Computed values

formula, space group, functional, elastic Debye temperature θD [K]
YIrGe2, Cmcm, GGA-PBEsol, 238.9
RbIrS2, R-3m, GGA-PBEsol, 305.2
NaIrSe2, R-3m, GGA-PBEsol, 240.2
ScZr2Al, P4/mmm, r²SCAN, 323.7
strontium metavanadate (SrV2O6), C2/m, GGA-PBEsol, 319.8
ordered Sn0.2Ge0.8, Imma, GFN1-xTB (tight binding), 256.0
CsMg4PAs2, P4/mmm, GGA-PBEsol, 278.3
LaIn2BiTe2S2, P2/m, PET-OMat-S (machine-learned potential), 173.1